formula & symmetry & method & result \\
\hline
HgCdGeS₄ & I4̄ & r2SCAN+rVV10 & unit cell volume (Z = 2) 325.5 Å³; volume per atom 23.25 Å³ \\
SnN2O6 & P21 & r2SCAN+rVV10 & unit cell volume (72 atoms) 878.4 Å³ \\
AuSn₂Sb & C2/m & HISS & unit cell volume (8 atoms) 203.8 Å³; volume per atom 25.47 Å³ \\
C₅P₄ & R3c & PET-MAD-S 1.6+D3(BJ) (machine-learned potential) & unit cell volume (hexagonal axes, Z = 6) 1225 Å³; volume per atom 22.68 Å³ \\
CeNi₄Ga & Cmmm & PBEsol & unit cell volume 164.9 Å³; number of atoms in the cell 12; volume per atom 13.74 Å³ \\
K₄CdBr₆ & R3̄c & r2SCAN+rVV10 & unit cell volume (hexagonal axes) 2130 Å³; number of atoms in the cell 66; volume per atom 32.28 Å³ \\
Hf₂ZrSnO₈ & I4̄2m & PBE & unit cell volume (Z = 2) 278.1 Å³; volume per atom 11.59 Å³ \\
BaPd₂Ga & P6₃/mmc & r2SCAN & unit cell volume 189.3 Å³; number of atoms in the cell 8 \\
Rh₄Pt₅ & I4/mmm & HSE06 & unit cell volume (18 atoms) 259.2 Å³; volume per atom 14.40 Å³ \\
Er₂CdS₄ spinel & - & r2SCAN0 & unit cell volume 1380 Å³; number of atoms in the cell 56 \\
SrPtZn₂ & R3̄m & r2SCAN & unit cell volume (hexagonal axes) 263.6 Å³; number of formula units Z 3; volume per atom 21.97 Å³ \\
Zr₃N₂Se₂Br₂ & P3̄m1 & r2SCAN+rVV10 & unit cell volume (Z = 1) 190.4 Å³; volume per atom 21.16 Å³ \\